Co3PdNi2 (space group P3m1)
functional: revPBE
volume of the unit cell (6 atoms): 72.20 Å³
volume per atom: 12.03 Å³

ZrCd (space group P4/nmm)
functional: PET-OMAD-S (machine-learned potential)
volume of the unit cell (Z = 2): 84.13 Å³

KNbW6S14 (space group P-6)
functional: r²SCAN+rVV10
volume of the unit cell (Z = 1): 501.4 Å³
volume per atom: 22.79 Å³

Nb4NiGe (space group I422)
functional: r²SCAN
volume of the unit cell (Z = 2): 195.6 Å³

CaCuS2 (space group P4/mmm)
functional: GGA-PBE
volume of the unit cell: 80.45 Å³
number of atoms in the cell: 4

BaPd2GeAs (space group I4/mmm)
functional: r²SCAN
volume of the unit cell: 421.4 Å³
number of formula units Z: 4

α-Li2O
functional: GGA-PBEsol
volume of the unit cell: 96.42 Å³
number of formula units Z: 4
volume per atom: 8.035 Å³

HfTi4Zn5 (space group P4/mmm)
functional: r²SCAN
volume of the unit cell: 156.9 Å³
number of atoms in the cell: 10

AlTi3N5 (space group Cm)
functional: r²SCAN
volume of the unit cell (18 atoms): 190.8 Å³

BaCeGe2 (space group Cmcm)
functional: GGA-PBEsol
volume of the unit cell: 442.5 Å³
number of formula units Z: 4

TiSn3S8 (space group R-3m)
functional: PW91
volume of the unit cell (hexagonal axes): 858.8 Å³
number of formula units Z: 3
volume per atom: 23.86 Å³

Heusler TiFe2Sn
functional: mBEEF
volume of the unit cell (16 atoms): 213.5 Å³

Ba2Bi2O5 (space group P2_1/c)
functional: vdW-DF3-opt1
volume of the unit cell: 331.0 Å³
number of formula units Z: 2

HfZrSiSe6 (space group P3m1)
functional: PET-OMat-S (machine-learned potential)
volume of the unit cell (9 atoms): 194.7 Å³

KScZr2O6 (space group Amm2)
functional: r²SCAN
volume of the unit cell: 282.4 Å³
number of formula units Z: 2

CuTaWO6 (space group P-42_1m)
functional: r²SCANh
volume of the unit cell (18 atoms): 210.6 Å³

Cu5Sn (space group C2/m)
functional: GGA-PBEsol
volume of the unit cell (12 atoms): 156.0 Å³

ScGa2AlN4 (space group Cmmm)
functional: r²SCAN
volume of the unit cell: 154.3 Å³
number of formula units Z: 2

GaBNP (space group P3m1)
functional: revPBE
volume of the unit cell: 49.56 Å³
number of formula units Z: 1
volume per atom: 12.39 Å³

MgScS2 (space group R-3m)
functional: PET-OMat-S (machine-learned potential)
volume of the unit cell (hexagonal axes, 12 atoms): 214.2 Å³
volume per atom: 17.85 Å³

RbIrF6 (space group R-3m)
functional: r²SCAN
volume of the unit cell (hexagonal axes, 24 atoms): 392.4 Å³

orthorhombic LaScO3
functional: HSE06
volume of the unit cell (20 atoms): 265.0 Å³

Ba4In2O7 (space group P2_1/c)
functional: r²SCAN
volume of the unit cell (Z = 6): 1422 Å³

AgBi3S6 (space group P-1)
functional: r²SCAN
volume of the unit cell: 248.1 Å³
number of atoms in the cell: 10